DFT results

Within r²SCAN+rVV10, Y₇RhBr₁₂ [R3̄, #148] is found to have an ab-plane hole mass of 1.6 m_0 and a hole effective mass along [001] of 2.9 m_0. Within r²SCAN, Cu3ZnV4O14 [P1] is found to have a hole effective mass at 6° from [11̄1̄] of 4.7 m_0, a hole effective mass at 7° from [11̄1] of 8.1 m_0 and a hole effective mass at 19° from [110] of 17 m_0. KLiMoO4·H2O [Pbca] was studied in r²SCAN, where its b-axis hole effective mass equals 5.5 m_0, its a-axis hole mass m_h,a equals 19 m_0 and its hole effective mass along [001] equals 39 m_0. Rb₂As₂Se₃S [P1, #1] was studied in r²SCAN+rVV10, where its hole effective mass at 11° from the b axis equals 1.6 m_0, its m* of holes at 11° from the normal to (100) equals 2.8 m_0 and its hole effective mass at 16 degrees from the direction perpendicular to the ab plane equals 14 m_0.